First-principles data

r²SCAN run on Fe₂Y₄Cd₃ (P2/m, #10) finished: bulk modulus = 58 GPa
r²SCAN run on Sr4MgTi3O12 (Im-3m) finished: bulk modulus = 156 GPa
r2SCAN+rVV10 run on CdMg₂O₃ (Immm, #71) finished: shear modulus = 90 GPa, Young's modulus = 228 GPa
LDA run on AuHf (P4/nmm, #129) finished: density of states within about 0.2 eV of the Fermi level = 0.499 states/eV per atom, mean Fermi velocity = 5.094 10⁵ m/s